Q: What does GGA-PBEsol give for a neutral vacant Au site in MgAuCu2 (No. 123) (32 atoms per supercell)?
A: The DOS near E<sub>F</sub> (about ±0.4 eV) is 0.304 states/eV per atom.

Task: estimate the r²SCAN result for Hf5ZrC4N2 (C2/m).
Answer: DOS near E<sub>F</sub> (about ±0.4 eV) 0.153 states/eV per atom